Task: estimate the PBEsol result for BiLa6O12 (R-3, no. 148).
Answer: enthalpy of formation -2.9 eV per atom

Task: estimate the BEEF-vdW result for CaFeGe2Ir (I-4m2, no. 119).
Answer: enthalpy of formation -0.4 eV per atom

Task: estimate the r2SCAN result for CaPt3O4 (Pm-3n).
Answer: enthalpy of formation -1.2 eV per atom

Q: What does HSE06 give for CaCo2NSi2 (I4/mmm, no. 139)?
A: The enthalpy of formation is -0.6 eV per atom.

Q: What does PET-OMat-S (machine-learned potential) give for Ca2Rh3 (Immm)?
A: The enthalpy of formation is -0.3 eV per atom.

Q: What does r2SCAN give for MoRhIr2 (Ama2)?
A: The enthalpy of formation is -0.3 eV per atom.

Q: What does r²SCAN+U+rVV10 give for Br8Hg2KMn (P-1, no. 2)?
A: The enthalpy of formation is -0.9 eV per atom.

Q: What does WC give for Fe5CoNi (Cm) (remark: doubtful: it includes the strain energy of another functional's geometry)?
A: The enthalpy of formation is 0.0 eV per atom.

Task: estimate the r2SCAN result for Cr4MnNb5 (P4/mmm, no. 123).
Answer: enthalpy of formation 0.1 eV per atom

Q: What does HSE06 give for F5LaSr (C2/c, no. 15)?
A: The enthalpy of formation is -4.2 eV per atom.

Task: estimate the PBEsol result for CoNi3O4Te4 (I4mm, no. 107).
Answer: enthalpy of formation -0.4 eV per atom

Q: What does r2SCAN give for AlGe3N5 (Cc, no. 9)?
A: The enthalpy of formation is -0.3 eV per atom.

Q: What does r2SCAN give for Ta5W5Mo2 (P4/mmm)?
A: The enthalpy of formation is -0.1 eV per atom.

Q: What does vdW-DF2 give for trinickel silicide (Ni3Si) (Pm-3m, no. 221)?
A: The enthalpy of formation is -0.2 eV per atom.
Experiment gives it a formation enthalpy of -149.1 kJ/mol, or -0.3863 eV/atom (298 K).

Q: What does r2SCAN give for Ag4Au3Pt (C2/m, no. 12)?
A: The enthalpy of formation is -0.1 eV per atom.

Task: estimate the r2SCAN result for Ba3Bi2O9Ru (P-3c1, no. 165).
Answer: enthalpy of formation -2.0 eV per atom

Q: What does LDA give for CaYSe2 (P63/mmc) (remark: doubtful: it includes the strain energy of another functional's geometry)?
A: The enthalpy of formation is -2.0 eV per atom.

Q: What does r2SCAN give for monticellite (calcium magnesium orthosilicate)?
A: The enthalpy of formation is -3.2 eV per atom.
In experiments on CaMgSiO4 (Pnma), the formation enthalpy is -2251 kJ/mol (monticellite, 298 K).

Task: estimate the SevenNet-l3i5+D3(BJ) (machine-learned potential) result for copper(I) cyanide (CuCN) (P6mm, no. 183).
Answer: enthalpy of formation 0.4 eV per atom
In experiments on CuCN (phase not stated), the formation enthalpy is 96.2 kJ/mol (298 K).

Task: estimate the r²SCAN+rVV10 result for LaAuGa6 (P4/mmm) (remark: doubtful: it includes the strain energy of another functional's geometry).
Answer: enthalpy of formation -0.5 eV per atom